Simulation summary

When Cu2HgSnS4 (Pmn21) (temperature: 300 K) is calculated with r2SCAN meta-GGA, the frequency below which heat is carried in 100 nm grains (50%) is 35 cm-1 and the frequency below which heat is carried in 100 nm grains (90%) is 101 cm-1.

We ran r2SCAN meta-GGA on MnIn4SnS8 (R3m) (temperature: 600 K) and found that its frequency below which heat is carried in 100 nm grains (50%) is 36 cm-1 and its frequency below which heat is carried in 100 nm grains (90%) is 112 cm-1.

We ran r2SCAN meta-GGA on Li2CN2 (I4/mmm) (temperature: 600 K) and found that its frequency below which heat is carried in 100 nm grains (50%) is 132 cm-1.

We ran r2SCAN meta-GGA on NaGdMgWO6 (P21) (temperature: 300 K) and found that its frequency below which heat is carried in 100 nm grains (50%) is 61 cm-1 and its frequency below which heat is carried in 100 nm grains (90%) is 182 cm-1.

We ran r2SCAN meta-GGA on ZnGeAsP (R3m) (temperature: 300 K) and found that its frequency below which heat is carried in 100 nm grains (50%) is 80 cm-1 and its frequency below which heat is carried in 100 nm grains (90%) is 137 cm-1.

We ran r2SCAN meta-GGA on garnet-type Ca3Zn3Te2O12 (temperature: 300 K) and found that its frequency below which heat is carried in 100 nm grains (50%) is 62 cm-1 and its frequency below which heat is carried in 100 nm grains (90%) is 144 cm-1.

We ran r2SCAN meta-GGA on In2O3 (Pbcn) (temperature: 300 K) and found that its frequency below which heat is carried in 100 nm grains (50%) is 87 cm-1 and its frequency below which heat is carried in 100 nm grains (90%) is 197 cm-1.

When alpha-Ge3N4 (temperature: 300 K) is calculated with r2SCAN meta-GGA, the frequency below which heat is carried in 100 nm grains (50%) is 121 cm-1 and the frequency below which heat is carried in 100 nm grains (90%) is 292 cm-1.

When La3AlO6 (Cmc21) (temperature: 300 K) is calculated with r2SCAN meta-GGA, the frequency below which heat is carried in 100 nm grains (50%) is 61 cm-1 and the frequency below which heat is carried in 100 nm grains (90%) is 321 cm-1.

When ZrNb3O6 (R-3) (at 600 K) is calculated with r2SCAN meta-GGA, the frequency below which heat is carried in 100 nm grains (50%) is 72 cm-1 and the frequency below which heat is carried in 100 nm grains (90%) is 189 cm-1.

We ran r2SCAN meta-GGA on BaC4O4 (I4/mcm) (temperature: 300 K) and found that its frequency below which heat is carried in 100 nm grains (50%) is 57 cm-1 and its frequency below which heat is carried in 100 nm grains (90%) is 133 cm-1.

When CsVCl3 (P63/mmc) (temperature: 300 K) is calculated with r²SCAN+U+rVV10, the frequency below which heat is carried in 100 nm grains (50%) is 94 cm-1 and the frequency below which heat is carried in 100 nm grains (90%) is 249 cm-1.

When Cr3Sn2Se8 (C2/m) (temperature: 300 K) is calculated with r2SCAN meta-GGA, the frequency below which heat is carried in 100 nm grains (50%) is 43 cm-1 and the frequency below which heat is carried in 100 nm grains (90%) is 112 cm-1.

When Ca2VN3 (C2/c) (temperature: 300 K) is calculated with r2SCAN meta-GGA, the frequency below which heat is carried in 100 nm grains (50%) is 95 cm-1 and the frequency below which heat is carried in 100 nm grains (90%) is 327 cm-1.

When InB5O8(OH)2 (C2) (temperature: 600 K) is calculated with r2SCAN meta-GGA, the frequency below which heat is carried in 100 nm grains (50%) is 118 cm-1 and the frequency below which heat is carried in 100 nm grains (90%) is 457 cm-1.

When Y4N2S3 (C2/m) (temperature: 600 K) is calculated with r2SCAN meta-GGA, the frequency below which heat is carried in 100 nm grains (50%) is 82 cm-1 and the frequency below which heat is carried in 100 nm grains (90%) is 199 cm-1.